r2SCAN predicts that ReAl (P4/nmm) has a magnetic moment per formula unit of 0.00 μB.
PBE gives La2MnAlO6 (P4/mmm) (remark: doubtful; other calculations of this phase find no net moment) a magnetic moment per formula unit of 3.53 μB.
LDA predicts that hexagonal NiCo (P6₃/mmc) has a magnetic moment per formula unit of 2.26 μB.
r2SCAN gives orthorhombic Mn₆SiB₂ (Immm) a magnetic moment per formula unit of 0.00 μB.